Q: What does HSE give for orthorhombic Gd2O6U (Immm, no. 71)?
A: The calculated minimum direct band gap is 3.12 eV and the calculated fundamental gap including spin–orbit effects is 2.94 eV.

Q: What does G₀W₀@r2SCAN, plus r2SCAN's shift by spin-orbit coupling give for beta-gallium(III) selenide (Cc, no. 9) (on the r2SCAN structure)?
A: The calculated minimum direct band gap is 2.41 eV.
When it is measured, the band gap is 1.98 eV (β, 300 K, electrical).

Q: What does r²SCAN give for Pb2Ta2O7 (Cmc21) (no spin)?
A: The calculated minimum direct band gap is 3.42 eV.

Task: estimate the RPBE result for rhombohedral rhenium trichloride (ReCl3) (R-3m, no. 166) (remark: it relaxed far from the starting structure).
Answer: calculated minimum direct band gap 1.15 eV

Q: What does r2SCAN+U give for monoclinic CaGe2MnO7 (C2, no. 5)?
A: The calculated minimum direct band gap is 1.62 eV.

Task: estimate the r2SCAN+rVV10 result for tetragonal cadmium tetraiodomercurate (HgCdI4) (P-4m2, no. 115).
Answer: calculated minimum direct band gap 1.88 eV and calculated fundamental gap including spin–orbit effects 1.60 eV

Task: estimate the HSE result for Mg3Zn2O5 (R-3m).
Answer: calculated minimum direct band gap 4.75 eV

Q: What does HSE give for Cs2NpBr5Cl (I4mm)?
A: The calculated minimum direct band gap is 3.33 eV.

Task: estimate the HSE result for monoclinic AgO4Se (C2/c, no. 15).
Answer: calculated minimum direct band gap 2.88 eV

Q: What does HSE give for tetragonal Cd2SeTe (P-4m2, no. 115)?
A: The calculated minimum direct band gap is 1.36 eV.

Task: estimate the HSE result for monoclinic C12H20Cl2N2O2Pd (P21, no. 4).
Answer: calculated minimum direct band gap 3.66 eV and calculated fundamental gap including spin–orbit effects 3.62 eV

Q: What does r2SCAN+rVV10 give for C7H4AgNO2S2 (P21/c)?
A: The calculated minimum direct band gap is 1.84 eV.

Q: What does HSE give for monoclinic LiNaO3Pt (P21/m, no. 11)?
A: The calculated minimum direct band gap is 3.55 eV, the calculated fundamental gap including spin–orbit effects is 3.26 eV and the calculated E_g^dir (with SOC) is 3.50 eV.

Q: What does HSE give for PbCl4 (C2/c)?
A: The calculated minimum direct band gap is 2.94 eV, the calculated fundamental gap including spin–orbit effects is 2.93 eV and the calculated E_g^dir (with SOC) is 2.93 eV.

Task: estimate the HSE result for orthorhombic Co2F8FeNa (Cmmm, no. 65).
Answer: calculated minimum direct band gap 2.90 eV

Task: estimate the HSE result for tetragonal protactinium tetrachloride (PaCl4) (I41/amd, no. 141).
Answer: calculated minimum direct band gap 3.06 eV

Q: What does HSE give for tetragonal Br2Tl (I41/a, no. 88)?
A: The calculated minimum direct band gap is 2.52 eV, the calculated fundamental gap including spin–orbit effects is 2.37 eV and the calculated E_g^dir (with SOC) is 2.49 eV.

Q: What does HSE give for tetragonal GeSSe (P42mc, no. 105)?
A: The calculated minimum direct band gap is 1.42 eV.

Task: estimate the r2SCAN+rVV10 result for Na3AcBi2S6 (C2/m).
Answer: calculated minimum direct band gap 2.82 eV and calculated fundamental gap including spin–orbit effects 1.97 eV

Task: estimate the GW (G₀W₀@r2SCAN) result for monoclinic LiO2Y.
Answer: calculated minimum direct band gap 6.54 eV, quasiparticle weight at the valence band maximum 0.78, quasi-particle pole strength at the conduction band bottom 0.85, calculated fundamental gap including spin–orbit effects 6.53 eV and calculated E_g^dir (with SOC) 6.53 eV

Q: What does HSE give for hexagonal BaRbSb (P63/mmc, no. 194)?
A: The calculated minimum direct band gap is 1.09 eV and the calculated fundamental gap including spin–orbit effects is 0.86 eV.

Task: estimate the r²SCAN result for K2PaF6 (P-62m).
Answer: calculated minimum direct band gap 0.84 eV and calculated fundamental gap including spin–orbit effects 0.67 eV

Q: What does HSE give for monoclinic Ge2Se6Sn (C2/c, no. 15)?
A: The calculated minimum direct band gap is 2.01 eV, the calculated fundamental gap including spin–orbit effects is 1.92 eV and the calculated E_g^dir (with SOC) is 1.92 eV.

Q: What does HSE give for TmAlCO (P63mc) (remark: 4f levels left out)?
A: The calculated minimum direct band gap is 3.31 eV.